trigonal UPaMgO6 [P-31c, trigonal] by r²SCAN shifted to the HSE06 gap → RI at 589 nm (polarization ⊥ c) 2.06, c-axis refractive index at 589 nm 2.03
trigonal PtNiBa2O6 [P-3m1, trigonal] by r²SCAN+U shifted to the HSE06 gap → RI at 589 nm (polarization ⊥ c) 2.40, c-axis refractive index at 589 nm 2.68
Li3TmBi2Se6 [C2/m] by r²SCAN shifted to the HSE06 gap → refractive index approximately perpendicular to (001) at a wavelength of 589 nm 3.29, index of refraction at 3° to the a-axis for a wavelength of 589 nm 3.55, refractive index for 589 nm light polarised parallel to the b-axis 3.56
rhombohedral PaHgTl2I6 [R3, rhombohedral] by r²SCAN+rVV10 shifted to the HSE06 gap → RI at 589 nm (polarization ⊥ c) 2.03, c-axis refractive index at 589 nm 2.09
BiGa2OF7 [Imm2] by r²SCAN shifted to the HSE06 gap → RI at 589 nm (along a) 1.61, refractive index for 589 nm light polarised parallel to the b-axis 1.62, c-axis refractive index at 589 nm 1.64
triclinic C8H15N3O2S [P-1, triclinic] by r²SCAN+rVV10 shifted to the HSE06 gap → index of refraction at 589 nm for light polarized 58° from the c-axis 1.57, 589 nm refractive index along an indicatrix axis inclined at 35° to b 1.87, index of refraction at 589 nm for light polarized 39° from the c-axis 1.91
monoclinic Ga2CuSe3Cl [Cm, monoclinic] by r²SCAN+rVV10 shifted to the HSE06 gap → index of refraction at 3° to the a-axis for a wavelength of 589 nm 2.64, refractive index for 589 nm light polarised parallel to the b-axis 2.72, refractive index approximately perpendicular to (001) at a wavelength of 589 nm 2.83
triclinic Ba2MnAs2O8 [P-1, triclinic] by r²SCAN+U shifted to the HSE06 gap → index of refraction at 589 nm for light polarized 43° from the c-axis 1.75, index of refraction at 27° to the a-axis for a wavelength of 589 nm 1.81, 589 nm refractive index along an indicatrix axis inclined at 27° to b 1.81
triclinic C24H22O4 [P-1, triclinic] by r²SCAN+rVV10 shifted to the HSE06 gap → index of refraction at 25° to the a-axis for a wavelength of 589 nm 1.64, index of refraction at 589 nm for light polarized 39° from the c-axis 1.82, refractive index n for 589 nm light polarised nearly perpendicular to (010) 2.13
orthorhombic potassium aurate (KAuO2) [Cmcm, orthorhombic] by r²SCAN shifted to the HSE06 gap → RI at 589 nm (along a) 1.64, refractive index for 589 nm light polarised parallel to the b-axis 2.00, c-axis refractive index at 589 nm 2.18
rhombohedral DyLa3O6 [R-3, rhombohedral] by r²SCAN shifted to the HSE06 gap → RI at 589 nm (polarization ⊥ c) 1.97, c-axis refractive index at 589 nm 1.96
triclinic C10H14Br2Ru [P-1, triclinic] by r²SCAN+rVV10 shifted to the HSE06 gap → index of refraction at 589 nm for light polarized 54° from the c-axis 1.86, 589 nm refractive index along an indicatrix axis inclined at 43° to b 1.90, index of refraction at 42° to the a-axis for a wavelength of 589 nm 1.98
NaCoPaO4 [Imma] by r²SCAN+U shifted to the HSE06 gap → RI at 589 nm (along a) 1.84, refractive index for 589 nm light polarised parallel to the b-axis 2.00, c-axis refractive index at 589 nm 1.98
orthorhombic CuBiLa2S5 [Pnma, orthorhombic] by r²SCAN shifted to the HSE06 gap → RI at 589 nm (along a) 3.55, refractive index for 589 nm light polarised parallel to the b-axis 3.31, c-axis refractive index at 589 nm 3.33
rhombohedral Pa2O4Se [R-3m, rhombohedral] by r²SCAN shifted to the HSE06 gap+SOC → RI at 589 nm (polarization ⊥ c) 3.39, c-axis refractive index at 589 nm 3.62
orthorhombic La2BaTe4 [Pnma, orthorhombic] by r²SCAN+rVV10 shifted to the HSE06 gap → RI at 589 nm (along a) 3.40, refractive index for 589 nm light polarised parallel to the b-axis 3.25, c-axis refractive index at 589 nm 3.29
trigonal ordered Cs1.5Na0.5HgCl4 [P-3m1, trigonal] by r²SCAN+rVV10 shifted to the HSE06 gap → RI at 589 nm (polarization ⊥ c) 1.72, c-axis refractive index at 589 nm 1.79
monoclinic Li2B2O8H4 [P2_1/c, monoclinic] by r²SCAN+rVV10 shifted to the HSE06 gap → index of refraction at 589 nm for light polarized 9° from the c-axis 1.49, refractive index for 589 nm light polarised parallel to the b-axis 1.54, refractive index at 589 nm for light polarized almost perpendicular to the bc plane 1.62
trigonal InPdKCl6 [P312, trigonal] by r²SCAN+rVV10 shifted to the HSE06 gap → RI at 589 nm (polarization ⊥ c) 1.87, c-axis refractive index at 589 nm 1.81
monoclinic C12H8Cl2FeN4 [P2_1/c, monoclinic] by r²SCAN+rVV10 shifted to the HSE06 gap → index of refraction at 10° to the a-axis for a wavelength of 589 nm 1.67, refractive index approximately perpendicular to (001) at a wavelength of 589 nm 2.02, refractive index for 589 nm light polarised parallel to the b-axis 2.38
GdAlCO [R-3m] by r²SCAN shifted to the HSE06 gap → RI at 589 nm (polarization ⊥ c) 3.17, c-axis refractive index at 589 nm 2.87
FrHg3Cl7 [C2/m] by r²SCAN+rVV10 shifted to the HSE06 gap → index of refraction at 39° to the a-axis for a wavelength of 589 nm 1.84, refractive index for 589 nm light polarised parallel to the b-axis 1.96, index of refraction at 589 nm for light polarized 37° from the c-axis 2.15
monoclinic vanadium(III) sulfate (V2(SO4)3) [C2/c, monoclinic] by r²SCAN+U shifted to the HSE06 gap → index of refraction at 41° to the a-axis for a wavelength of 589 nm 1.77, index of refraction at 589 nm for light polarized 18° from the c-axis 1.84, refractive index for 589 nm light polarised parallel to the b-axis 1.86
orthorhombic RuBiO4 [Cmcm, orthorhombic] by r²SCAN shifted to the HSE06 gap → RI at 589 nm (along a) 4.27, refractive index for 589 nm light polarised parallel to the b-axis 3.42, c-axis refractive index at 589 nm 4.15